DFT results

r2SCAN+U predicts that LiFeV(PO4)2F2 (space group #1) has a field gradient Vzz (Li) of -0.084 ×10²¹ V/m², a field gradient's asymmetry (Li) of 0.33, a quadrupole coupling size (Li) of 0.082 MHz, a highest NQR line (Li) of 0.042 MHz, a field gradient Vzz (Fe) of 7.60 ×10²¹ V/m² and a field gradient's asymmetry (Fe) of 0.30.
r2SCAN+U predicts that yttrium chromite (YCrO3) (space group #62) has a rms displacement along one axis at 0 K (Y) of 0.035 Å, a rms displacement along one axis at 0 K (Cr) of 0.034 Å and a rms displacement along one axis at 0 K (O) of 0.053 Å.
r2SCAN+U predicts that Mn(BF4)F (space group #15) has a density of 2.73 g/cm³ and an energy above competing phases of 17 meV/atom.
r2SCAN+rVV10 predicts that GaSiAsSe (space group #156) (at a temperature of 600 K) has a cubic forces at classical thermal displacements percent of harmonic of 22, a four phonon percent of heat carrying phonons scattering of 15 and a tunnelling percent of conductivity of 0.00.
DFT-r2SCAN predicts that Cs2InCl5 (space group #123) has a formation energy of -1.92 eV/atom.
SCAN+rVV10 gives a neutral In-on-Pt antisite in Mg3RhPt2In3 (space group #157) (relative to the pure elements, supercell of 54 atoms) (remark: doubtful: it includes the strain energy of another functional's geometry) a formation energy of 1.19 eV.
DFT-r2SCAN gives Sr2MnReO6 double perovskite(001) (outermost layer Sr2O2, subsurface 2 O) a work function of 1.64 eV.
r2SCAN+rVV10 predicts that KZnAs (space group #187) has a bulk over shear modulus of 1.44, a longitudinal sound speed of 4.36 km/s, a transverse sound speed of 2.62 km/s, a mean sound speed of 2.90 km/s, a Debye temperature of 292 K and a minimum lattice thermal conductivity of 0.61 W/(m K).
DFT-r2SCAN gives Ti2NbGa (space group #123) a unscreened plasma energy of free electrons of 3.74 eV, a least unscreened plasma energy over polarisations of 3.33 eV, a lowest plasmon of 18.29 eV, a sunlight absorbed by an opaque piece of 40 %, a daylight through a 10 nm film of 19 % and a width of hyperbolic range of 0.00 eV.
r2SCAN shifted to the HSE06 gap+SOC gives Na2InSbCl6 (space group #146) an onset of direct absorption at 1 per μm of 3.23 eV, a calculated onset above band gap of 0.04 eV, an onset of direct absorption at 10 per μm of 3.48 eV, a direct absorption at 589 nm of 0.00 per μm and an efficiency of an ideal solar cell 0.5 μm thick by direct absorption of 2.6 %.
r2SCAN with HSE06 band edges gives a P-on-Ga antisite in Ga3AlP4 (space group #215) (in the growth limit that most favours this defect) a formation energy with Fermi level at valence band top (charge +2) of -0.31 eV, a formation energy with Fermi level at valence band top (charge +1) of 0.75 eV, a formation energy with Fermi level at valence band top (charge 0) of 2.13 eV, a formation energy with Fermi level at valence band top (charge -1) of 4.08 eV and a formation energy with Fermi level at valence band top (charge -2) of 6.53 eV.
r2SCAN+U gives AgFeCr2O8 (space group #164) a mean Bader charge (Ag) of 0.82 e, a mean Bader charge (Fe) of 2.05 e, a mean Bader charge (Cr) of 2.22 e and a mean Bader charge (O) of -0.92 e.